{"formula": "trigonal InSnNb2S4", "sg": "P3m1, trigonal", "xc": "r2SCAN", "unit-cell volume (8 atoms) [Å³]": 171.0}
{"formula": "monoclinic NaGe2MoO6", "sg": "C2/c, monoclinic", "xc": "r2SCAN+rVV10", "unit-cell volume [Å³]": 485.6, "number of formula units Z": 4, "volume per atom [Å³]": 12.14}
{"formula": "trigonal Li2ZrF6", "sg": "P-31m, trigonal", "xc": "r2SCAN", "unit-cell volume (9 atoms) [Å³]": 97.78}
{"formula": "hexagonal Pt2Si3", "sg": "P63/mmc, hexagonal", "xc": "r2SCAN", "unit-cell volume [Å³]": 159.0, "number of formula units Z": 2}
{"formula": "CaAg2VO4", "sg": "P-1", "xc": "r2SCAN+U", "unit-cell volume (Z = 10) [Å³]": 1145}
{"formula": "Mg2O(CN2)", "sg": "P-4m2", "xc": "r2SCAN+rVV10", "unit-cell volume [Å³]": 77.16, "number of atoms in the cell": 6}
{"formula": "CaMoO3", "sg": "Pnma", "xc": "r2SCAN+U", "unit-cell volume [Å³]": 239.8, "number of formula units Z": 4}
{"formula": "trigonal Sn2TeSe6", "sg": "P-31m, trigonal", "xc": "r2SCAN+D3(BJ)", "unit-cell volume (9 atoms) [Å³]": 242.2, "volume per atom [Å³]": 26.91}